Simulation summary

formula; symmetry; functional; volume of the unit cell (Z = 4) [Å³]
MoP2; C2/m; DFT (PBE); 176.5